LuMg2SbO6 [R3]
functional: r2SCAN meta-GGA
atomic volume: 11.5 Å3/atom

CdHgS2 [P-4m2]
functional: r2SCAN+rVV10 and r2SCAN
remark: signs depend on the cell's orientation
piezoelectric modulus e15: -0.61 C/m²
piezoelectric modulus e31: -0.47 C/m²

GaN, pair made of the hydrogen interstitial and a sulfur substitutional on nitrogen (H_i–S_N)
functional: HSE06 hybrid DFT
pair binding energy (energy released on pairing) for Fermi level at the valence band maximum: -0.50 eV
pair binding energy (energy released on pairing) for Fermi level in the middle of the gap: -0.50 eV
pair binding energy (energy released on pairing) for Fermi level at the conduction band minimum: 0.81 eV
pair binding energy (energy released on pairing) for neutral pair from neutral constituents: 1.54 eV

V10Ge3Si3 [Fmm2]
functional: r2SCAN meta-GGA
single-crystal elastic constant C44: 150 GPa
single-crystal elastic constant C55: 103 GPa
single-crystal elastic constant C66: 102 GPa

Pnma La2TiO5(001) on F-43m SiGe(110)
functional: r2SCAN+rVV10
work per unit area to separate the interface into two free surfaces: 1.82 J/m²
minimum interfacial distance: 1.67 angstrom
dipole-induced potential shift at the interface: -2.64 eV

Ag2ZnGeTe4 [I-4]
functional: r2SCAN meta-GGA
lattice contribution to the thermal conductivity at 300 K, maximized over direction (Boltzmann equation, r2SCAN functional): 1.41 W/(m·K)

Zn4FeSc2Ge2 [I4/mmm]
functional: vdW-DF2
remark: doubtful: it includes the strain energy of another functional's geometry
formation energy per atom: -0.28 eV/atom

MgNaRbP2O7 [Cmc21]
functional: r2SCAN meta-GGA
crystallographic density D_x: 2.75 g/cc

Y(BH4)3 [Fm-3c]
functional: r2SCAN shifted to the HSE06 gap
direct absorption onset at α = 10 μm⁻¹: 6.06 eV
α_dir(589 nm): 0.00 per μm
ideal solar cell efficiency for a 0.5 μm thick absorber with direct absorption only: 0.0 %

Sc4BBr3Cl2 [C2/m]
functional: r2SCAN meta-GGA
minimum scandium–boron bond distance d_min: 2.29 angstrom
minimum scandium–chlorine bond distance d_min: 2.57 angstrom
minimum scandium–bromine bond distance d_min: 2.75 angstrom

ZnBa [Pm-3m]
functional: r2SCAN meta-GGA
remark: without LO-TO splitting
highest Γ-point phonon frequency: 100 cm-1

AuZnGaSe3 [Cm]
functional: DFT (PBEsol)
atomic volume: 23.6 Å3/atom

Y15LuO24 [C2]
functional: r2SCAN meta-GGA
B/G: 2.25
longitudinal elastic wave velocity (v_l): 6.72 km/s
sound velocity v_T (shear mode): 3.55 km/s
average sound velocity: 3.97 km/s
Debye characteristic temperature: 480 K
amorphous limit of the lattice thermal conductivity: 1.3 W/(m·K)

C9H12F9OP [R3c]
functional: r2SCAN+SOC
spin-orbit-induced spin splitting in the valence band: 0.00 meV
conduction-band spin splitting: 0.00 meV

SnPb7Se8 [Fm-3m]
functional: DFT (PBEsol)
longitudinal sound velocity v_l (polycrystalline): 3.398 km/s
speed of sound (shear waves, polycrystal): 1.918 km/s
Debye characteristic temperature from elastic data: 209.2 K

tetragonal MgSiAs2 (001) on top of tetragonal AlInAs2 (001) [zincblende (100)], coincidence cell 2
functional: r2SCAN+rVV10
remark: not checked against measurements
VBO (MgSiAs2 − AlInAs2): -0.15 eV
CBO (MgSiAs2 − AlInAs2): 0.16 eV